First-principles data

Fe<sub>2</sub>Pt<sub>4</sub>Cu<sub>3</sub> (C2/m, no. 12) / DFT (r2SCAN) / average net Bader charge per Fe atom 0.89 e / average net Bader charge per Pt atom -0.63 e / average net Bader charge per Cu atom 0.25 e
NiFe2O4 (P4122) / r2SCAN+U / formation energy relative to the convex hull 0.0 meV/atom / volumetric mass density 5.34 g/cm3 [expt.: NiFe2O4 (inverse spinel, Fd-3m): density = 5.33 g/cm³ (powder)]
Ta<sub>2</sub>CoNi<sub>6</sub> (C2/m, no. 12) / DFT (r2SCAN) / EFG tensor eigenvalue V<sub>zz</sub> for Ta 3.09 ×10²¹ V/m² / EFG asymmetry parameter η at the Ta site 0.08 / Ta quadrupolar coupling constant C<sub>Q</sub> (absolute value) 237 MHz / highest nuclear quadrupole resonance frequency of tantalum 50.8 MHz / EFG tensor eigenvalue V<sub>zz</sub> for Co -2.93 ×10²¹ V/m² / EFG asymmetry parameter η at the Co site 0.74
Sr<sub>2</sub>LaOsO<sub>6</sub> (P2<sub>1</sub>/c, no. 14), recoil-free γ-ray resonance absorption by osmium-189 / DFT (r2SCAN) / δ(Os) relative to the ¹⁸⁹Ir source -0.09 mm/s
Hf<sub>5</sub>Rh<sub>6</sub>Au (Immm, no. 71) / DFT (r2SCAN) (remark: metallic, and in good metals electrons carry most of the heat) / B/G ratio 3.60 / longitudinal wave velocity 4.39 km s⁻¹ / transverse sound velocity 1.97 km s⁻¹ / average speed of sound 2.23 km s⁻¹ / Debye characteristic temperature 259 K / minimum lattice thermal conductivity κ<sub>min</sub> 0.71 W m-1 K-1
Ag<sub>8</sub>Si (I4/mmm, no. 139) / GFN1-xTB (tight binding) / volume 18.3 Å³ per atom
CaCr<sub>2</sub>Se<sub>4</sub> (P2/m, no. 10) / DFT (r2SCAN) / 46 component of the elastic stiffness tensor in Voigt notation 11.4 GPa
CaB<sub>4</sub>S<sub>7</sub> (Pmn2<sub>1</sub>, no. 31), v<sub>Ca</sub> center, in the growth that favours it most / r2SCAN with HSE06 band edges / formation energy for E<sub>F</sub> in the middle of the band gap 0.24 eV
Fr2FeF6 (I4/mmm) / r2SCAN+U / μ_0M_s 0.24 T
Hg<sub>2</sub>Be<sub>2</sub>AuAlTe<sub>6</sub> (C2, no. 5) / r2SCAN+rVV10 / volumetric mass density 6.88 g/cm3 / energy above the convex hull of competing phases 43 meV/atom / crystal binding energy relative to isolated atoms 2.94 eV per atom
Ca<sub>3</sub>Ir<sub>4</sub>Ge<sub>4</sub> (211) (I-43m, no. 217) / DFT (r2SCAN) / γ<sub>surf</sub> 1.34 J/m^2
La<sub>3</sub>Rh<sub>4</sub>As<sub>4</sub> (Immm, no. 71) / DFT (r2SCAN) / unscreened free-carrier plasma energy ħω_p 2.27 eV / minimum principal-axis bare plasma energy ħω_p,min 2.18 eV / lowest bulk plasmon energy 14.39 eV / solar absorptance α<sub>s</sub> (opaque) 52 % / luminous transmittance T<sub>lum</sub> for a 10 nm thin film 27 % / spectral width of the indefinite-permittivity range 0.00 eV